| compound | symmetry | method | result | experiment |
|---|---|---|---|---|
| BeGa2I4 | Cm | r2SCAN+rVV10 | E_above_hull 102 meV/atom; cohesion energy 2.64 eV per atom; theoretical density 4.54 g/cm^3; energy of formation including the spin-orbit interaction -0.376 eV per atom | - |
| Ba₂NbWN₅ | Cmc2₁ | r²SCAN | E_above_hull 32 meV/atom; cohesion energy 5.75 eV per atom; theoretical density 6.81 g/cm^3; energy of formation including the spin-orbit interaction -1.026 eV per atom | - |
| BaBi2Nb2O9 | Cmc21 | r²SCAN | E_above_hull 0.0 meV/atom; cohesion energy 5.69 eV per atom; theoretical density 7.31 g/cm^3; energy of formation including the spin-orbit interaction -2.407 eV per atom | - |
| Cu₂GaBS₄ | I4̄ | r²SCAN | E_above_hull 9 meV/atom; cohesion energy 4.15 eV per atom; theoretical density 4.29 g/cm^3 | - |
| Li₃Mg₂PuO₆ | C2/m | r²SCAN | E_above_hull 52 meV/atom; cohesion energy 5.03 eV per atom; theoretical density 5.57 g/cm^3; energy of formation including the spin-orbit interaction -2.695 eV per atom | - |
| Na₃MgIr₂O₆ | C2/m | r²SCAN | E_above_hull 0.0 meV/atom; cohesion energy 4.61 eV per atom; theoretical density 7.39 g/cm^3; energy of formation including the spin-orbit interaction -1.604 eV per atom | - |
| CaVO₃ | P1̄ | r2SCAN+U | E_above_hull 65 meV/atom; theoretical density 3.88 g/cm^3 | CaVO3 (perovskite type, Pnma): density 4.291 g/cm³ (X-ray cell volume) |
| SrCe₂Se₄ | I4̄2d | r2SCAN+rVV10 | E_above_hull 0.0 meV/atom; cohesion energy 5.34 eV per atom; theoretical density 6.12 g/cm^3 | - |